DFT results

compound, space group, system, functional, energy in LDA above the mixture of its competing phases [meV per atom]
PbP2O7, P212121, compare: mixture, LDA against the same mixture, 76
LiPd2Ag2, R-3m, compare: mixture, LDA against the same mixture, 38
BaAg2(CN)4, I4/mmm, compare: mixture, LDA against the same mixture, 430
PaB12, Fm-3m, compare: mixture, LDA against the same mixture, -59